Calculated properties

At the r²SCAN level, ScZrPd₂ (P4/mmm) shows a density of electronic states at εF of 0.82 per eV per atom.
According to r²SCAN, Ti₆Ga₂O (Fm3̄m) has a heat of formation of -0.95 eV per atom.
At the derived from diffusion Monte Carlo on cohesion (with LDA's fixed nodes) and from the RPA on formation and cohesion (on r²SCAN's orbitals) level, boron oxide-II shows a cohesive energy missed by the RPA of 0.43 eV per atom.
At the r²SCAN level, A15 Zr₃Au (Pm3̄n) shows a resistivity ρ at 300 K of 51.0 micro-ohm cm.
According to HSE06 with spin–orbit coupling, hole carriers in BaSrCaSeO₆ (F4̄3m) has a maximum power factor divided by relaxation time at room temperature of 33 ×10¹⁰ W/(m K² s), a maximum power factor divided by relaxation time at 600 K of 55 ×10¹⁰ W/(m K² s) and a maximum power factor divided by relaxation time at 900 K of 63 ×10¹⁰ W/(m K² s).
At the r²SCAN level, Be replacing Hf in O₀.₆₆₆₇Hf₀.₃₃₃₃ glass (site average, EF = 0 at the VBM, chemical potentials from bulk hcp Be and hcp Hf) (remark: the same calculation in HSE06 failed its lab check; a learned potential made the glass) shows a defect formation energy E_f in the 0 charge state of 6.55 eV, a defect formation energy E_f in the -1 charge state of 7.96 eV and a defect formation energy E_f in the -2 charge state of 8.61 eV.
At the r²SCAN level, Hf3Rh2Cu (P4/mmm) (on the lattice of Hf3Co2Cu) shows a min. optical phonon freq. at Γ (imag. as negative) of 70.49 cm-1.
According to r²SCAN with HSE06 band edges, Sc replacing Mg in strontium magnesium fluoride (SrMgF₄) (Cmc2₁) (at the chemical potential limit most favorable to the defect) has a formation energy (EF = Eg/2) of -2.21 eV.
According to r²SCAN+rVV10, Tl₂TaSCl₅ (I4mm) has a me* (DOS) of 2.1 m₀, a CB effective density of states at room temperature of 7.4e+19 cm⁻³, a ΔE to next CB of 0.29 eV, a valence-band hole effective mass of 1.1 m₀, a DOS effective mass m*_DOS (holes) of 1.8 m₀ and a hole effective density of states (Nv) at room temperature of 6.2e+19 cm⁻³.
According to PBEsol, Sr5RuO8 (Pbam) has a highest magnetic moment on any atom of 1.00 μB, a saturation magnetisation μ_0M_s of 0.11 T, an absolute spin polarisation at the Fermi level of 100 % and a ferromagnetic stabilization energy relative to the lowest competing magnetic order of 13 meV per magnetic atom.
According to r²SCAN+rVV10, C₄H₅N₃ (Cmc2₁) has a Bader partial charge averaged over C sites of 0.71 e, a Bader partial charge averaged over H sites of 0.18 e and a Bader partial charge averaged over N sites of -1.25 e.
At the r²SCAN level, Y2Mg2Zn15 (R-3m) shows a main component Vzz of the EFG tensor at Mg of -0.05 ×10²¹ V/m², an asymmetry parameter of the electric field gradient at Mg of 0.00, a magnitude of the Mg quadrupole coupling constant of 0.219 MHz and a highest NQR transition frequency for Mg of 0.066 MHz.
According to HSE06, Zr4C2SbS (P-6m2) has a volume per atom of 16.5 Å³ per atom.
According to r²SCAN, the YPtGa(1 0 0) surface (Pnma) (Y termination above Ga) has a workfunction of 2.72 eV.
According to PBEsol, NaLa2TaS6 (R3) has a volume per atom of 24.1 Å³ per atom.
At the r²SCAN+rVV10 level, Cmcm YGe(010) on Pm-3m BaZrO3(110) shows a minimum distance across the interface d_min of 2.14 Å and an interface dipole potential step ΔV of -0.35 eV.
At the r²SCAN level, Zn₃Al₂ (R3̄m) shows a hyperbolic bandwidth of 0.00 eV and an absorptive part ε2 of the interband dielectric function averaged from 800 to 2500 nm of 73.
According to r²SCAN, CaNi₄Ga₈ (I4/mmm) (remark: metallic, and in good metals electrons carry most of the heat) has a Pugh's ductility index (B/G) of 1.80, a longitudinal speed of sound of 5.31 km/s, a transverse acoustic velocity of 3.00 km/s, an average sound velocity of 3.34 km/s, a Debye temperature θD of 410 K and a lower limit of lattice thermal conductivity of 1.1 W/mK.
At the r²SCAN level, Ba4UPu3O12 (C2/m) shows a calculated band gap Eg of 0.00 eV.
At the HSE06 level, a (010)-oriented film of Pt₅Ni (roughly 12 Å in thickness, outermost Pt sites occupied by Ir) shows a density of states within about 0.2 eV of the Fermi energy of 0.769 states/eV per atom.
According to r²SCAN, Ni₃Ir₂B₂ (C2/m) has a real part of the dielectric function at 633 nm of -5.9 and an ε2 at 633 nm of 18.
At the HSE06 level, In₂GaP₃ (I4̄m2) shows a calculated min. direct gap of 1.630 eV.
At the HSE06 level, Mg2Ti4O9 (P-3c1) shows a calculated band gap Eg of 0.89 eV.
At the SCAN level, Ag₂MgSiO₄ (I4̄) (at p = 4 GPa) shows a volume per atom of 12.5 Å³ per atom.